First-principles data

Calculations on CsAs$_{2}$Se$_{3}$ [Pnma] with HSE06 hybrid DFT yield a theoretical energy gap of 2.1 eV.

With SOGGA11, we obtain for B1 YC a theoretical energy gap of 0.0 eV.

With r2SCAN+rVV10, we obtain for HgCaCsCl$_{5}$ [C2/c] a theoretical energy gap of 3.4 eV.

With GAM, we obtain for IrCr [P4/mmm] a theoretical energy gap of 0.0 eV.

Calculations on the (110) TaMg$_{2}$N$_{3}$ surface [C2/c] (5.0 Å thick film) with HSE06 hybrid DFT yield a theoretical energy gap of 2.9 eV.

Calculations on Ba$_{2}$BSe$_{4}$ [P2$_{1}$/m] with HSE06 hybrid DFT yield a theoretical energy gap of 0.0 eV.

With r2SCAN meta-GGA, we obtain for ordered Rb$_{0.5}$K$_{0.5}$AuS [Amm2] a theoretical energy gap of 2.4 eV.

With HSE06 hybrid DFT, we obtain for the (110) Cs$_{5}$HBr$_{4}$ surface [I4/mmm] (10.7 Å thick film) a theoretical energy gap of 3.4 eV.

Calculations on C$_{9}$H$_{13}$Cl$_{2}$CuN$_{3}$ [P-1] with HSE06 hybrid DFT yield a theoretical energy gap of 3.2 eV.

With DD-RSH-CAM, we obtain for TiAg2BeSe4 [I-42m] (on the lattice of BeAg2TiS4) a theoretical energy gap of 1.9 eV.

With HSE06 hybrid DFT, we obtain for LiPH$_{2}$S$_{2}$ [C2/m] a theoretical energy gap of 3.6 eV.

As measured, Zn2SiO4 (willemite, R-3) has a band gap of 5.4 eV. With r2SCAN meta-GGA, we obtain for Zn$_{2}$SiO$_{4}$-V a theoretical energy gap of 2.9 eV.

Calculations on ordered Mg$_{0.25}$Cd$_{0.75}$Te [Fmm2] with DD-RSH-CAM yield a theoretical energy gap of 2.1 eV.

Calculations on SnRh$_{4}$ZrMg$_{2}$ [P4/mmm] with HSE06 hybrid DFT yield a theoretical energy gap of 0.0 eV.

Calculations on MgCa$_{3}$N$_{2}$ [C2/m] with r2SCAN+rVV10 yield a theoretical energy gap of 0.0 eV.

With r2SCAN meta-GGA, we obtain for SnPdCa$_{2}$ [Amm2] a theoretical energy gap of 0.0 eV.

Calculations on ErCl$_{3}$ [C2/m] with HSE06 hybrid DFT (remark: 4f levels left out) yield a theoretical energy gap of 6.7 eV.

Calculations on Rb3BiSe3 [P213] with r2SCAN+rVV10 yield a theoretical energy gap of 2.4 eV.

Calculations on CrYLaO$_{6}$ [P4/nmm] with r2SCAN meta-GGA yield a theoretical energy gap of 0.8 eV.

Calculations on InCs$_{5}$Cl$_{6}$ [C2/m] with HSE06 hybrid DFT yield a theoretical energy gap of 4.9 eV.

Calculations on AlCdCuTe$_{3}$ [Cm] with HSE06 hybrid DFT yield a theoretical energy gap of 1.5 eV.

Calculations on Al$_{4}$MgY [Immm] with r2SCAN meta-GGA yield a theoretical energy gap of 0.0 eV.

Calculations on InAg$_{2}$Ge [P2$_{1}$/m] (ISPIN = 1) with r2SCAN meta-GGA yield a theoretical energy gap of 0.0 eV.

With PBEsol+DMFT, we obtain for Sc4RuAu2Ga [R-3m] a theoretical energy gap of 0.0 eV.